Simulation summary

Zr4NiP (space group P4/nbm, no. 125) / r2SCAN / unit cell volume (Z = 2) 222.7 Å³
Mn11Pd21 (space group P4/mmm, no. 123) / r2SCAN / unit cell volume (32 atoms) 474.9 Å³
Sm2Mn4Pt3Al5 (space group Cmcm, no. 63) / PBE / unit cell volume (56 atoms) 969.4 Å³
ScNbSe4 (space group P2/m) / rev-vdW-DF2 / unit cell volume (6 atoms) 141.8 Å³
HfNb3O8 (space group Immm, no. 71) / MACE-MPA-0 (machine-learned potential) / unit cell volume (Z = 2) 297.7 Å³
ZrIBr (space group P31m, no. 157) / r2SCAN / unit cell volume 281.7 Å³ / number of atoms in the cell 9
DyGaSb2 (space group Cmcm, no. 63) / r2SCAN / unit cell volume (16 atoms) 419.2 Å³
CoPS3 (space group C2/m) / BEEF-vdW / unit cell volume (20 atoms) 385.8 Å³
BaGa (space group Cmcm, no. 63) / LDA (remark: doubtful: it relaxed to a cell whose proportions differ from the given one's by over 8%) / unit cell volume 254.0 Å³ / number of formula units Z 4 / volume per atom 31.74 Å³
Rh (rhodium) / PBE / unit cell volume 56.64 Å³ / number of atoms in the cell 4
BaHgPb (space group P63/mmc) / SG4 / unit cell volume (Z = 2) 200.4 Å³
ScSe (scandium monoselenide) (space group P6_3/mmc, no. 194) / SevenNet-0 (machine-learned potential) / unit cell volume 166.2 Å³ / number of atoms in the cell 8
LuHfIn (space group P4/nmm, no. 129) / MACE-MPA-0 (machine-learned potential) / unit cell volume 150.5 Å³ / number of formula units Z 2
ZnSnF4 (space group P1, no. 1) / r2SCAN / unit cell volume 174.8 Å³ / number of atoms in the cell 12 / volume per atom 14.57 Å³
LiZnPS4 (lithium zinc thiophosphate) (space group I-4, no. 82) / r2SCAN / unit cell volume (Z = 2) 298.9 Å³
Ca6PdAg (space group I4/mmm) / r2SCAN / unit cell volume 520.6 Å³ / number of atoms in the cell 16
LaThI6 (space group I4/m, no. 87) / r²SCAN+rVV10 / unit cell volume 1261 Å³ / number of atoms in the cell 32
ZrPS (space group P4/nmm, no. 129) / MACE-MPA-0 (machine-learned potential) / unit cell volume (6 atoms) 99.87 Å³
BaScSn (space group P4/nmm, no. 129) / r2SCAN / unit cell volume 205.6 Å³ / number of atoms in the cell 6
Ag (silver) / PET-OMAD-S (machine-learned potential) / unit cell volume 66.41 Å³ / number of atoms in the cell 4 / volume per atom 16.60 Å³
TaVIr2Si2 (space group P-4m2, no. 115) / r2SCAN / unit cell volume 98.52 Å³ / number of atoms in the cell 6 / volume per atom 16.42 Å³
Bi3Se4 (space group R-3m, no. 166) / rev-vdW-DF2 / unit cell volume (hexagonal axes, Z = 3) 611.8 Å³
Al3NP2 (space group P3m1) / PET-OMat-S (machine-learned potential) / unit cell volume 103.1 Å³ / number of formula units Z 1
Cu4Zn2Sn2Se7S (space group P1, no. 1) / PBEsol / unit cell volume 355.4 Å³ / number of formula units Z 1
W3Ti (space group Fm-3m, no. 225) / PBEsol / unit cell volume 248.2 Å³ / number of formula units Z 4 / volume per atom 15.51 Å³
NaCuIn2Se4 (space group C2) / r2SCAN / unit cell volume (16 atoms) 437.2 Å³
La2Cu2AlInGa4 (space group Pmm2, no. 25) / r²SCAN+rVV10+SOC / unit cell volume 196.3 Å³ / number of atoms in the cell 10 / volume per atom 19.63 Å³
MnZnO2 (space group Cm, no. 8) / rigid-ion Morse (force field) (remark: doubtful) / unit cell volume (Z = 2) 101.8 Å³
Sr5O4Te (space group I-4) / r2SCAN / unit cell volume 437.0 Å³ / number of atoms in the cell 20
YSc2InN4 (space group P4/mmm, no. 123) / PBE / unit cell volume (8 atoms) 102.9 Å³
TiAl5 (space group P-62m, no. 189) / PBE / unit cell volume 99.21 Å³ / number of formula units Z 1 / volume per atom 16.53 Å³
Ba5Sb2Te5F6 (space group Cm, no. 8) / rev-vdW-DF2 / unit cell volume (Z = 2) 1004 Å³ / volume per atom 27.88 Å³